Computed values

When C6H18Cl3InO3S3 (space group P-1) is calculated with r2SCAN+rVV10, the hole band mass in a direction inclined at 3° to [100] is 2.4 m₀, the hole eff. mass (16° from ab-plane normal) is 40 m₀ and the effective hole mass at 25 degrees from the direction perpendicular to the a–c plane is 42 m₀.

When C₄H₂O₄N₂ (space group P2₁/c, monoclinic) is calculated with r2SCAN+rVV10, the hole effective mass at 2° from the a* axis is 2.9 m₀, the hole effective mass along b is 5.6 m₀ and the hole effective mass at 2 degrees from the crystallographic c direction is 8.6 m₀.

When Sc₂GeO₅ (space group C2/c, monoclinic) is calculated with DFT-r2SCAN, the hole eff. mass (31° from ab-plane normal) is 1.4 m₀, the hole band mass in a direction inclined at 31° to [100] is 4.3 m₀ and the hole effective mass along b is 29 m₀.

When Li2NpO3 (space group Cmmm) is calculated with DFT-r2SCAN, the hole effective mass along the c axis is 5.4 m₀ and the mh* along a is 11 m₀.

We ran r2SCAN+rVV10 on LaBiSe₃ (lanthanum bismuth selenide) (space group Cmcm, orthorhombic) and found that its hole effective mass along the c axis is 0.22 m₀, its mh* along a is 0.27 m₀ and its hole effective mass along b is 0.38 m₀.

We ran r2SCAN+rVV10 on Hg₃CdCl₈ (mercury cadmium chloride) (space group R3̄m, rhombohedral) and found that its hole effective mass in the ab plane is 2.7 m₀ and its hole effective mass along the c axis is 1.6 m₀.

When C₇H₇BO₃ (space group Cc, monoclinic) is calculated with r2SCAN+rVV10, the hole eff. mass (9° from ab-plane normal) is 2.6 m₀, the hole band mass in a direction inclined at 9° to [100] is 3.5 m₀ and the hole effective mass along b is 8.8 m₀.

We ran r2SCAN+U on NiNb₂O₆ (nickel niobium oxide) (space group P1, triclinic) and found that its m*h (∥ [11̄0]) is 0.70 m₀ and its hole eff. mass (3° from [111̄]) is 11 m₀.